Computed values

r2SCAN+rVV10 run on C2Hf3In MAX phase finished: volume of the unit cell = 189.1 Å³, number of atoms in the cell = 12
r2SCAN+rVV10 run on GaHf2N5Sr2 in P3m1 finished: volume of the unit cell = 136.5 Å³, number of atoms in the cell = 10
MACE-MPA-0 (machine-learned potential) run on B16Ca3Mg in Pm finished: volume of the unit cell = 191.1 Å³, number of atoms in the cell = 20
HISS run on AlMgY in Imma finished: volume of the unit cell (Z = 4) = 273.5 Å³, volume per atom = 22.79 Å³
PBEsol run on hexagonal sodium antimonide finished: volume of the unit cell (8 atoms) = 230.3 Å³
PBE run on P2Sr2Th in R-3m finished: volume of the unit cell (hexagonal axes) = 499.8 Å³, number of atoms in the cell = 15
r2SCAN+U run on CuMnO2 in C2/m finished: volume of the unit cell (Z = 2) = 92.64 Å³, volume per atom = 11.58 Å³
PBEsol run on Hf2N8Si3Zr in P1 finished: volume of the unit cell (14 atoms) = 161.9 Å³
SevenNet-0 (machine-learned potential) run on Mg2O3Zn in Ama2 finished: volume of the unit cell (Z = 4) = 360.7 Å³
PBE run on Co3PtSi4 in R3 finished: volume of the unit cell (hexagonal axes) = 283.8 Å³, number of atoms in the cell = 24, volume per atom = 11.83 Å³
rVV10 run on C9H14I6N2O4 in P2_1 finished: volume of the unit cell = 1014 Å³, number of atoms in the cell = 70
PBEsol run on Cd3S4Te2Zn3 in P3m1 finished: volume of the unit cell = 297.1 Å³, number of formula units Z = 1, volume per atom = 24.75 Å³
HSE06 run on Ga6O12Sr4Te in I-43m finished: volume of the unit cell (Z = 2) = 890.8 Å³
r2SCAN run on InKS2 in R-3m finished: volume of the unit cell (hexagonal axes, Z = 3) = 288.2 Å³
r2SCAN run on Co2Mo4N in Fd-3m finished: volume of the unit cell = 1407 Å³, number of formula units Z = 16
PBEsol run on Au2HgS3SiTe in Cm finished: volume of the unit cell (Z = 2) = 377.8 Å³